Computed values

formula; symmetry; case; theory; remark; result
(100) VGa surface; P4/mmm; terminated by half a plane of V, with Ga beneath; r²SCAN; -; directionally averaged tensile surface stress 0.9 N/m
La₂ZnGe₃; Pmm2; -; r²SCAN; -; "EFG Vzz (Zn) 0.53 ×10²¹ V/m²; quadrupole asymmetry parameter for zinc 0.03; Zn quadrupolar coupling constant CQ (absolute value) 1.58 MHz; highest NQR transition frequency for Zn 0.473 MHz"
V2Cr4Ge3C3; C2/c; -; r²SCAN; -; N(EF) 0.74 per eV per atom
Cm4SiS3; I4/mmm; -; r²SCAN; -; "average Bader volume of Cm 20.7 Å³; mean Si Bader volume 28.8 Å³; mean S Bader volume 25.4 Å³"
RbMg₄Sb₃; P4/mmm; at 8 GPa; r²SCAN; -; softest optical mode frequency at q = 0 (negative if unstable) 72.62 cm^-1
MgZrIrAl; F-43m; -; r²SCAN; -; "electron polaron coupling constant α 0.737; electron-polaron binding energy Eb 20 meV; electron polaron effective mass 1.4 m_e; hole Fröhlich parameter αh 0.553; E_bind of the hole polaron 15 meV; m_pol (holes) 0.85 m_e"
Ca2P2S6; P21/c; Cl on S's site, site 4e at 0.08 0.19 0.93; r2SCAN with HSE06 band edges; further charges may be stable; "ε(0/−) − Ev 2.24 eV; Ec − ε(0/−) 1.98 eV"
LaAu₂Sn₂; P4/nmm; -; r²SCAN; -; "La 5d orbital occupancy per atom 2.1; centroid of the occupied La 5d PDOS (EF = 0) -2.36 eV; La 4f orbital occupancy per atom 0.2; centroid of the occupied La 4f PDOS (EF = 0) -1.58 eV; Au 5d orbital occupancy per atom 9.6; centroid of the occupied Au 5d PDOS (EF = 0) -5.22 eV"